Within r2SCAN+rVV10, La3SnSe3 (P4/nmm) is found to have a total spin moment of 0.00 μB per formula unit.
Within r2SCAN+rVV10, Cs3CoBr5 (I4/mcm) (remark: the magnetic order is undecided) is found to have a magnetic moment of 3.00 μB/formula unit.